{"formula": "Ca3LaTaAl3O12", "sg": "Amm2", "xc": "GGA-PBEsol", "volume of the conventional unit cell [Å³]": 440.8, "number of formula units Z": 2, "volume per atom [Å³]": 11.02}
{"formula": "tetragonal TaCo2Ga", "sg": "I4/mmm", "xc": "MACE-MPA-0 (machine-learned potential)", "volume of the conventional unit cell (Z = 2) [Å³]": 104.0, "volume per atom [Å³]": 13.00}
{"formula": "hexagonal TaNi6Si4", "sg": "P-6m2", "xc": "GGA-PBEsol", "volume of the conventional unit cell (Z = 1) [Å³]": 128.2}
{"formula": "monoclinic Ta2HfNbV2C4", "sg": "Pm", "xc": "GGA-PBE", "volume of the conventional unit cell [Å³]": 123.3, "number of formula units Z": 1}
{"formula": "monoclinic VP4", "sg": "C2/m", "xc": "GGA-PBEsol", "volume of the conventional unit cell [Å³]": 151.4, "number of atoms in the cell": 10, "volume per atom [Å³]": 15.14}
{"formula": "LiScAuTl", "sg": "F-43m", "xc": "GGA-PBEsol", "volume of the conventional unit cell (Z = 4) [Å³]": 288.7, "volume per atom [Å³]": 18.05}
{"formula": "tetragonal NbPt4", "sg": "I4/m", "xc": "vdW-DF2", "volume of the conventional unit cell (Z = 2) [Å³]": 174.4}
{"formula": "monoclinic BaZnIn", "sg": "C2/m", "xc": "PET-OMat-S (machine-learned potential)", "remark": "doubtful: it relaxed to a cell whose proportions differ from the given one's by over 8%", "volume of the conventional unit cell (12 atoms) [Å³]": 368.4, "volume per atom [Å³]": 30.70}
{"formula": "monoclinic Mg4ZnCd3Te8", "sg": "C2", "xc": "HSE06", "volume of the conventional unit cell [Å³]": 1077, "number of formula units Z": 2}
{"formula": "Ta2TiSi3C6", "sg": "P3m1", "xc": "optB86b-vdW", "volume of the conventional unit cell (Z = 1) [Å³]": 145.6, "volume per atom [Å³]": 12.13}
{"formula": "cubic FrAlO2", "sg": "Fd-3m", "xc": "r²SCAN", "volume of the conventional unit cell [Å³]": 551.0, "number of formula units Z": 8}
{"formula": "trigonal ordered AlSe0.875S0.125", "sg": "P3m1", "xc": "PET-MAD-S 1.6+D3(BJ) (machine-learned potential)", "volume of the conventional unit cell (16 atoms) [Å³]": 391.8, "volume per atom [Å³]": 24.49}
{"formula": "tetragonal Mg2HfPd2", "sg": "I4/mmm", "xc": "r²SCAN", "volume of the conventional unit cell [Å³]": 178.0, "number of formula units Z": 2}
{"formula": "rutile SnO2", "xc": "r²SCAN", "volume of the conventional unit cell (6 atoms) [Å³]": 72.87}
{"formula": "tetragonal SrGa2S4", "sg": "I-4", "xc": "r²SCAN", "volume of the conventional unit cell [Å³]": 342.4, "number of formula units Z": 2}
{"formula": "trigonal KSnGaF6", "sg": "P312", "xc": "r²SCAN", "volume of the conventional unit cell (9 atoms) [Å³]": 142.2}
{"formula": "tetragonal TiCoRhAl", "sg": "I-4m2", "xc": "GGA-PBEsol", "volume of the conventional unit cell (Z = 2) [Å³]": 104.0}
{"formula": "rhombohedral Y2ZrBe4S", "sg": "R-3m", "xc": "r²SCAN", "volume of the conventional unit cell (hexagonal axes, Z = 3) [Å³]": 397.4}
{"formula": "AgNbO3", "sg": "Pbcm", "xc": "optB86b-vdW", "volume of the conventional unit cell (40 atoms) [Å³]": 489.6, "volume per atom [Å³]": 12.24}
{"formula": "cubic GdAuBi", "sg": "F-43m", "xc": "r²SCAN", "volume of the conventional unit cell [Å³]": 334.7, "number of formula units Z": 4}
{"formula": "orthorhombic AgCdSb2O7", "sg": "Imma", "xc": "r²SCAN", "volume of the conventional unit cell (Z = 4) [Å³]": 548.7}
{"formula": "monoclinic Ba2GaSe4", "sg": "P2_1/c", "xc": "r2SCAN+rVV10", "volume of the conventional unit cell (56 atoms) [Å³]": 1701}
{"formula": "tetragonal Tl4TiO4", "sg": "I-4", "xc": "r2SCAN+rVV10", "volume of the conventional unit cell (18 atoms) [Å³]": 356.9}
{"formula": "Rh3Cu", "sg": "P4/mmm", "xc": "GGA-PBEsol", "volume of the conventional unit cell [Å³]": 52.21, "number of atoms in the cell": 4, "volume per atom [Å³]": 13.05}
{"formula": "CaIr2GaAs", "sg": "P4/nmm", "xc": "r²SCAN", "volume of the conventional unit cell (10 atoms) [Å³]": 177.7}
{"formula": "tetragonal La2Ru2SnSi", "sg": "P4mm", "xc": "HSE06", "volume of the conventional unit cell [Å³]": 139.2, "number of formula units Z": 1}
{"formula": "orthorhombic Cs2NiO3", "sg": "Cmcm", "xc": "r2SCAN+rVV10", "volume of the conventional unit cell (24 atoms) [Å³]": 440.4, "volume per atom [Å³]": 18.35}
{"formula": "L12 Ni3Fe", "xc": "GGA-PBEsol", "volume of the conventional unit cell (4 atoms) [Å³]": 42.44}
{"formula": "triclinic C4H6N4O3S2", "sg": "P-1", "xc": "r2SCAN+D3(BJ)", "volume of the conventional unit cell [Å³]": 397.5, "number of formula units Z": 2, "volume per atom [Å³]": 10.46}
{"formula": "hexagonal InTa7O19", "sg": "P-6c2", "xc": "HSE06", "volume of the conventional unit cell (Z = 2) [Å³]": 661.0}
{"formula": "rhombohedral Hf2Zr2N3", "sg": "R3m", "xc": "PET-OMat-S (machine-learned potential)", "volume of the conventional unit cell (hexagonal axes) [Å³]": 286.1, "number of formula units Z": 3, "volume per atom [Å³]": 13.62}
{"formula": "Al2InGaTe4", "sg": "I222", "xc": "GGA-PBEsol", "volume of the conventional unit cell [Å³]": 438.6, "number of atoms in the cell": 16, "volume per atom [Å³]": 27.41}